Calculated properties

Calculations on MnSrOSe in P21/m, monoclinic with DFT (r2SCAN) yield a K0 of 42 GPa.
Calculations on Ga2NbTi3 in P-3m1, trigonal with DFT (r2SCAN) yield a K0 of 138 GPa.
Calculations on NbCoBa2O6 in I4/mmm, tetragonal with r2SCAN+U yield a K0 of 147 GPa.
With rVV10, we obtain for AlPSiS in P3m1, trigonal a K0 of 39 GPa.
With DFT (r2SCAN), we obtain for MgSr4Sb3O12 in Im-3m, cubic a K0 of 144 GPa.
With DFT-PBEsol, we obtain for AgBa2N in R3m, rhombohedral a K0 of 34 GPa.
With DFT (r2SCAN), we obtain for RhNiAl3 in P3m1, trigonal a K0 of 151 GPa.
Experimentally, CsCl (Pm-3m) has a bulk modulus of 18.27 GPa (cesium chloride, single crystal, from stiffness constants). Calculations on B2 CsCl with r2SCAN+rVV10 yield a K0 of 21 GPa.
Calculations on MoZr4HfSi4 in P4/m, tetragonal with MACE-MPA-0 (machine-learned potential) yield a K0 of 145 GPa.
In experiments on MoSe2 (P63/mmc), the bulk modulus is 45.7 GPa. With r2SCANh, Reuss's bound, as under hydrostatic pressure, we obtain for 2H-MoSe2 a K0 of 18 GPa.
With DFT (r2SCAN), we obtain for ZnCuNiNb in F-43m, cubic a K0 of 183 GPa.
With r2SCAN+rVV10, we obtain for C14H12CoF2O6 in P21/c a K0 of 18 GPa.
With DFT (r2SCAN), we obtain for RuP3 in P-1, triclinic a K0 of 170 GPa.
Calculations on pyrite-type OsO2 with DFT (r2SCAN) yield a K0 of 342 GPa.
With DFT (r2SCAN), we obtain for NbBi6O12 in R-3, rhombohedral a K0 of 76 GPa.
With DFT (r2SCAN), we obtain for YCu4P2 in P42/mnm a K0 of 132 GPa.
Experiment gives RhSb3 (Im-3) a bulk modulus of 95 GPa (skutterudite, powder, 298 K, Birch fit below 10 GPa, B0' fixed at 6, high-pressure XRD). With PBE+D3, we obtain for RhSb3 in Im-3, cubic a K0 of 98 GPa.
Calculations on fresnoite-type V3Cs2O8 with r2SCAN+U yield a K0 of 43 GPa.
With DFT (r2SCAN), we obtain for AlAu4Ag4 in I4/mmm, tetragonal a K0 of 127 GPa.
With r2SCAN+rVV10, we obtain for GaY6Te3Se2 in C2/m, monoclinic a K0 of 69 GPa.
Calculations on InCu2Mg6 in Immm, orthorhombic with DFT (LDA) yield a K0 of 54 GPa.
With DFT (r2SCAN), we obtain for Ti5C4O in Immm, orthorhombic a K0 of 255 GPa.
Calculations on WTiNbSi6 in P2, monoclinic with PET-OMAD-S (machine-learned potential) yield a K0 of 170 GPa.
Calculations on TaWV2C4 in C2/m with DFT-PBEsol yield a K0 of 336 GPa.
Calculations on Nb2Au in Fmmm with DFT (r2SCAN) yield a K0 of 180 GPa.
Calculations on UO3 in I41/amd with DFT (r2SCAN) yield a K0 of 82 GPa.
With DFT (r2SCAN), we obtain for AlRh4Mg2Ge in P4/mmm, tetragonal a K0 of 179 GPa.
With DFT-PBEsol, we obtain for TlK2AsCl6 in R3, rhombohedral a K0 of 19 GPa.
Calculations on Zr2O9As2 in C2/m, monoclinic with DFT (r2SCAN) yield a K0 of 76 GPa.
With DFT (r2SCAN), we obtain for Rh3Zn2Si2 in R-3m a K0 of 178 GPa.
Calculations on Mo2AlAgO8 in C2/c, monoclinic with DFT (r2SCAN) yield a K0 of 48 GPa.
With r2SCAN+rVV10, we obtain for Li6TlSn in R-3m a K0 of 28 GPa.